DFT results

| Compound | Space group | Functional | Remark | Result | experimental value |
|---|---|---|---|---|---|
| Na2CaZrO4 | No. 10 | DFT (r2SCAN) | - | energy above hull 33 meV/atom; cohesive energy 5.54 eV/atom; density 3.88 g/cm³ | - |
| Ca3Ga2N4 | No. 15 | DFT (r2SCAN) | - | energy above hull 0.0 meV/atom; cohesive energy 4.39 eV/atom; density 4.27 g/cm³ | density 4.211 g/cm³ (α, monoclinic, X-ray density) |
| Rb4Be3O5 | No. 15 | DFT (r2SCAN) | - | energy above hull 0.0 meV/atom; cohesive energy 4.54 eV/atom; density 3.80 g/cm³ | - |
| LaAc5P6 | No. 12 | r²SCAN+rVV10 | - | energy above hull 6 meV/atom; cohesive energy 5.48 eV/atom; density 6.62 g/cm³; formation energy with spin-orbit coupling -1.751 eV/atom | - |
| PbCd2NpO6 | R3 | r²SCAN+U | - | energy above hull 56 meV/atom; density 8.41 g/cm³ | - |
| Li2MgGeBr6 | No. 146 | r²SCAN+rVV10 | - | energy above hull 37 meV/atom; cohesive energy 3.14 eV/atom; density 3.96 g/cm³ | - |
| Ruddlesden–Popper K3Cd2F7 | - | DFT (r2SCAN) | - | energy above hull 21 meV/atom; cohesive energy 3.63 eV/atom; density 3.75 g/cm³ | - |
| K3TlY2O6 | No. 12 | DFT (r2SCAN) | - | energy above hull 20 meV/atom; cohesive energy 4.88 eV/atom; density 5.17 g/cm³; formation energy with spin-orbit coupling -2.376 eV/atom | - |
| ZnNi9O10 | No. 2 | r²SCAN+U | - | energy above hull 13 meV/atom; density 6.80 g/cm³ | - |
| Cs2H3AsSeO8 | No. 2 | DFT (r2SCAN) | - | energy above hull 4 meV/atom; cohesive energy 3.78 eV/atom; density 3.59 g/cm³ | - |
| C26H16N2S2 | No. 2 | r²SCAN+rVV10 | - | energy above hull 201 meV/atom; cohesive energy 5.46 eV/atom; density 1.55 g/cm³ | - |
| NaSr3Sb2H | Immm | r²SCAN+rVV10 | - | energy above hull 0.0 meV/atom; cohesive energy 3.19 eV/atom; density 4.30 g/cm³; formation energy with spin-orbit coupling -1.067 eV/atom | - |
| CsTi2(PO3F)2(PO4)F2 | No. 13 | DFT (r2SCAN) | - | energy above hull 0.0 meV/atom; cohesive energy 5.52 eV/atom; density 2.92 g/cm³ | - |
| CaLaCu4Si2 | P-6m2 | DFT (r2SCAN) | - | energy above hull 68 meV/atom; cohesive energy 4.24 eV/atom; density 5.57 g/cm³ | - |
| RbK(N3)2 | No. 97 | DFT (r2SCAN) | - | energy above hull 5 meV/atom; cohesive energy 3.97 eV/atom; density 2.47 g/cm³ | - |
| hexagonal praseodymium hydroxide | - | DFT (r2SCAN) | 4f levels left out | energy above hull 0.0 meV/atom; density 4.63 g/cm³ | density 4730 kg/m³, or 4.73 g/cm³ (hexagonal) |
| K2TbNpO6 | No. 225 | DFT (r2SCAN) | 4f levels left out | energy above hull 14 meV/atom; density 6.07 g/cm³ | - |
| RbNpSn2Br8 | No. 10 | r²SCAN+rVV10 | - | energy above hull 97 meV/atom; cohesive energy 3.37 eV/atom; density 4.52 g/cm³; formation energy with spin-orbit coupling -1.300 eV/atom | - |
| calcium chromite spinel | - | r²SCAN+U | - | energy above hull 67 meV/atom; density 4.21 g/cm³ | CaCr2O4 (phase not stated): density 4.8 g/cm³ (pycnometry) |
| double perovskite Ba2LuSbO6 | - | DFT (r2SCAN) | - | energy above hull 0.0 meV/atom; cohesive energy 5.75 eV/atom; density 7.57 g/cm³; formation energy with spin-orbit coupling -2.950 eV/atom | - |
| TbTmAg2O4 | No. 164 | DFT (r2SCAN) | 4f levels left out | energy above hull 7 meV/atom; density 7.78 g/cm³ | - |
| Fr2LiDyI6 | No. 225 | r²SCAN+rVV10 | 4f levels left out | energy above hull 0.0 meV/atom; density 5.44 g/cm³; formation energy with spin-orbit coupling -1.636 eV/atom | - |
| HgCd4Te5 | R3m | r²SCAN+rVV10 | - | energy above hull 2 meV/atom; cohesive energy 2.30 eV/atom; density 6.18 g/cm³; formation energy with spin-orbit coupling -0.441 eV/atom | - |
| Ba3Sr3As2P4 | P-62m | r²SCAN+rVV10 | - | energy above hull 81 meV/atom; cohesive energy 3.94 eV/atom; density 4.13 g/cm³ | - |
| vanadium dioxyfluoride | No. 1 | DFT (r2SCAN) | - | energy above hull 28 meV/atom; cohesive energy 5.42 eV/atom; density 3.40 g/cm³ | - |
| RbCo2ScCl8 | No. 12 | r²SCAN+U+rVV10 | - | energy above hull 81 meV/atom; density 2.74 g/cm³ | - |
| RhSbS | No. 29 | DFT (r2SCAN) | - | energy above hull 0.0 meV/atom; cohesive energy 4.32 eV/atom; density 7.62 g/cm³; formation energy with spin-orbit coupling -0.667 eV/atom | RhSbS (pyrite type, P213): density 7.79 g/cm³ (298 K, ordered, X-ray density) |
| BaCuF4 | I4/mcm | DFT (r2SCAN) | - | energy above hull 20 meV/atom; cohesive energy 4.59 eV/atom; density 4.68 g/cm³ | - |
| NiNp3O10 | No. 2 | DFT (r2SCAN) | - | energy above hull 0.0 meV/atom; cohesive energy 6.03 eV/atom; density 7.88 g/cm³; formation energy with spin-orbit coupling -2.777 eV/atom | - |
| Na3PuO4 | No. 65 | r²SCAN+U | - | energy above hull 8 meV/atom; density 5.86 g/cm³ | - |
| Tm(SeO3)F | P21/c | DFT (r2SCAN) | 4f levels left out | energy above hull 0.0 meV/atom; density 6.74 g/cm³ | - |
| Mg(HSeO3)2·4H2O | No. 15 | r²SCAN+rVV10 | - | energy above hull 0.0 meV/atom; cohesive energy 3.78 eV/atom; density 2.48 g/cm³ | - |